Computed values

## MoPt2Se4Te2 in Cm
PBEsol+DMFT results
electronic specific-heat coefficient γ: 22.023 mJ/(mol K²)

## MnNi3Al4 in Pmmm
r²SCAN results
energy above the convex hull: 46 meV/atom
crystal binding energy relative to isolated atoms: 4.49 eV/atom
DOS at the Fermi level: 0.41 per eV per atom
bare linear specific-heat coefficient γb: 7.76 mJ/(mol K²)
density: 5.79 g/cm³

## Sc2Pt5Al in Pbam
r²SCAN, harmonic results
ratio of upper to lower edge energy of the lowest-energy phonon gap with the r2SCAN meta-GGA (taken as 1 if gapless): 1.25
zero-point energy EZP from r2SCAN phonons: 29.2 meV/atom
vibrational contribution to the entropy at 298 K using the r²SCAN functional: 287.2 J/(mol K)

## VS2 in Cmce
PBEsol+DMFT results
electronic specific-heat coefficient γ: 11.091 mJ/(mol K²)